[DFT-r2SCAN] zircon-type ZrSiO₄: net magnetic moment per formula unit = 0.00 μB
[HSEsol] tetragonal CeC₂ (remark: in its own antiferromagnetic order): magnetic moment = 0.00 μB/formula unit